{"formula": "CoPtAl2", "sg": "P4/mmm", "xc": "DFT (r2SCAN)", "main component Vzz of the EFG tensor at Co [×10²¹ V/m²]": 1.23, "modulus of the cobalt nuclear quadrupole coupling e²Qq/h [MHz]": 12.5, "highest zero-field quadrupole resonance frequency of the Co nuclei [MHz]": 2.69, "main component Vzz of the EFG tensor at Al [×10²¹ V/m²]": 0.07, "asymmetry parameter η of the Al EFG tensor": 0.01}
{"formula": "Ag1 Br8 Fe2 Rb1", "sg": "P3̄", "xc": "r²SCAN+U+rVV10", "main component Vzz of the EFG tensor at Fe [×10²¹ V/m²]": 0.52, "asymmetry parameter η of the Fe EFG tensor": 0.12}
{"formula": "BaCu4Zn9", "sg": "I4/mcm", "xc": "DFT (r2SCAN)", "main component Vzz of the EFG tensor at Cu [×10²¹ V/m²]": -1.37, "asymmetry parameter η of the Cu EFG tensor": 0.76, "modulus of the copper nuclear quadrupole coupling e²Qq/h [MHz]": 7.30, "highest zero-field quadrupole resonance frequency of the Cu nuclei [MHz]": 3.99}
{"formula": "Ba2 Ge1 Si2", "sg": "C2/m", "xc": "DFT (r2SCAN)", "main component Vzz of the EFG tensor at Ge [×10²¹ V/m²]": 11.8, "asymmetry parameter η of the Ge EFG tensor": 0.92, "modulus of the germanium nuclear quadrupole coupling e²Qq/h [MHz]": 56.0, "highest zero-field quadrupole resonance frequency of the Ge nuclei [MHz]": 8.66}
{"formula": "CuBr2", "sg": "C2/m", "xc": "r²SCAN+U+rVV10", "main component Vzz of the EFG tensor at Cu [×10²¹ V/m²]": -9.87, "asymmetry parameter η of the Cu EFG tensor": 0.02, "modulus of the copper nuclear quadrupole coupling e²Qq/h [MHz]": 52.5, "highest zero-field quadrupole resonance frequency of the Cu nuclei [MHz]": 26.3, "main component Vzz of the EFG tensor at Br [×10²¹ V/m²]": -25.6, "asymmetry parameter η of the Br EFG tensor": 0.22}
{"formula": "Ba2TiO3F", "sg": "P4/nmm", "xc": "r²SCAN+U", "main component Vzz of the EFG tensor at Ti [×10²¹ V/m²]": -7.69, "asymmetry parameter η of the Ti EFG tensor": 0.55, "modulus of the titanium nuclear quadrupole coupling e²Qq/h [MHz]": 45.9, "highest zero-field quadrupole resonance frequency of the Ti nuclei [MHz]": 9.54, "main component Vzz of the EFG tensor at F [×10²¹ V/m²]": 0.65, "asymmetry parameter η of the F EFG tensor": 0.28}
{"formula": "Ca3Zn4Ge2", "sg": "C2/m", "xc": "DFT (r2SCAN)", "main component Vzz of the EFG tensor at Ge [×10²¹ V/m²]": 2.88, "asymmetry parameter η of the Ge EFG tensor": 0.05, "modulus of the germanium nuclear quadrupole coupling e²Qq/h [MHz]": 13.7, "highest zero-field quadrupole resonance frequency of the Ge nuclei [MHz]": 2.28}
{"formula": "As4 H3 K1 O12", "sg": "P1", "xc": "DFT (r2SCAN)", "main component Vzz of the EFG tensor at K [×10²¹ V/m²]": -1.19, "asymmetry parameter η of the K EFG tensor": 0.87, "modulus of the potassium nuclear quadrupole coupling e²Qq/h [MHz]": 1.74, "highest zero-field quadrupole resonance frequency of the K nuclei [MHz]": 0.973}
{"formula": "Ba2MgZn3Si4", "sg": "P-4m2", "xc": "DFT (r2SCAN)", "main component Vzz of the EFG tensor at Ba [×10²¹ V/m²]": 4.99, "asymmetry parameter η of the Ba EFG tensor": 0.24, "modulus of the barium nuclear quadrupole coupling e²Qq/h [MHz]": 28.5, "highest zero-field quadrupole resonance frequency of the Ba nuclei [MHz]": 14.4, "main component Vzz of the EFG tensor at Mg [×10²¹ V/m²]": -0.77, "asymmetry parameter η of the Mg EFG tensor": 0.00}
{"formula": "Ag4 Ga1 Sn3 Sr2", "sg": "P4̄m2", "xc": "DFT (r2SCAN)", "main component Vzz of the EFG tensor at Sr [×10²¹ V/m²]": 2.27, "asymmetry parameter η of the Sr EFG tensor": 0.25, "modulus of the strontium nuclear quadrupole coupling e²Qq/h [MHz]": 16.7, "highest zero-field quadrupole resonance frequency of the Sr nuclei [MHz]": 2.77, "main component Vzz of the EFG tensor at Ga [×10²¹ V/m²]": -4.25, "asymmetry parameter η of the Ga EFG tensor": 0.00}
{"formula": "YZr2Ga9", "sg": "P4/mmm", "xc": "DFT (r2SCAN)", "main component Vzz of the EFG tensor at Y [×10²¹ V/m²]": 2.76, "asymmetry parameter η of the Y EFG tensor": 0.00, "main component Vzz of the EFG tensor at Zr [×10²¹ V/m²]": -1.68, "asymmetry parameter η of the Zr EFG tensor": 0.00, "modulus of the zirconium nuclear quadrupole coupling e²Qq/h [MHz]": 7.14, "highest zero-field quadrupole resonance frequency of the Zr nuclei [MHz]": 2.14}
{"formula": "Ba1 Cl8 Fe2 Rb1", "sg": "C2/m", "xc": "r²SCAN+U+rVV10", "main component Vzz of the EFG tensor at Rb [×10²¹ V/m²]": -4.58, "asymmetry parameter η of the Rb EFG tensor": 0.38, "modulus of the rubidium nuclear quadrupole coupling e²Qq/h [MHz]": 14.8, "highest zero-field quadrupole resonance frequency of the Rb nuclei [MHz]": 7.57, "main component Vzz of the EFG tensor at Ba [×10²¹ V/m²]": -13.0, "asymmetry parameter η of the Ba EFG tensor": 0.15}